CaV$_2$O$_6$ (C2/m), 300 K
functional: r²SCAN
size of cubic forces relative to harmonic forces in per cent for classical thermal motion: 15
percentage contribution of four-phonon processes to the scattering of heat-carrying phonons: 13
percentage contribution of tunneling to thermal conductivity: 14

Cs$_2$NaScP$_2$ (Ibam), 600 K
functional: r2SCAN+rVV10
size of cubic forces relative to harmonic forces in per cent for classical thermal motion: 30
percentage contribution of four-phonon processes to the scattering of heat-carrying phonons: 20
percentage contribution of tunneling to thermal conductivity: 16

Pb$_2$(BO$_3$)F (P6$_3$/m), 300 K
functional: r²SCAN
size of cubic forces relative to harmonic forces in per cent for classical thermal motion: 16

MgFeInO4 (Imma), at 300 K
functional: r2SCAN+U
size of cubic forces relative to harmonic forces in per cent for classical thermal motion: 17
percentage contribution of four-phonon processes to the scattering of heat-carrying phonons: 3
percentage contribution of tunneling to thermal conductivity: 2

Ba$_4$SbAsO (I4mm), 300 K
functional: r2SCAN+rVV10
size of cubic forces relative to harmonic forces in per cent for classical thermal motion: 19
percentage contribution of four-phonon processes to the scattering of heat-carrying phonons: 16
percentage contribution of tunneling to thermal conductivity: 16

Sr$_6$YRh(BO$_3$)$_6$ (R$\bar{3}$), 300 K
functional: r²SCAN
size of cubic forces relative to harmonic forces in per cent for classical thermal motion: 13
percentage contribution of four-phonon processes to the scattering of heat-carrying phonons: 10
percentage contribution of tunneling to thermal conductivity: 18

SrLaAlO$_4$ (I4mm), 300 K
functional: r²SCAN
size of cubic forces relative to harmonic forces in per cent for classical thermal motion: 11
percentage contribution of four-phonon processes to the scattering of heat-carrying phonons: 6
percentage contribution of tunneling to thermal conductivity: 4

Y$_2$GeO$_5$ (C2/c), 600 K
functional: r²SCAN
size of cubic forces relative to harmonic forces in per cent for classical thermal motion: 21
percentage contribution of four-phonon processes to the scattering of heat-carrying phonons: 14
percentage contribution of tunneling to thermal conductivity: 37

GaAl$_3$Sb$_4$ (P$\bar{4}$3m), 600 K
functional: r2SCAN+rVV10
size of cubic forces relative to harmonic forces in per cent for classical thermal motion: 24
percentage contribution of four-phonon processes to the scattering of heat-carrying phonons: 28
percentage contribution of tunneling to thermal conductivity: 1

Ba3SrF8 (I4/mmm), at 300 K
functional: r²SCAN
size of cubic forces relative to harmonic forces in per cent for classical thermal motion: 23
percentage contribution of four-phonon processes to the scattering of heat-carrying phonons: 7
percentage contribution of tunneling to thermal conductivity: 6

CaScAlSiO$_6$ (C2), 600 K
functional: r²SCAN
size of cubic forces relative to harmonic forces in per cent for classical thermal motion: 19
percentage contribution of four-phonon processes to the scattering of heat-carrying phonons: 14
percentage contribution of tunneling to thermal conductivity: 28

FeGeMoO6 (P42nm), at 300 K
functional: r2SCAN+U
size of cubic forces relative to harmonic forces in per cent for classical thermal motion: 13
percentage contribution of four-phonon processes to the scattering of heat-carrying phonons: 4
percentage contribution of tunneling to thermal conductivity: 5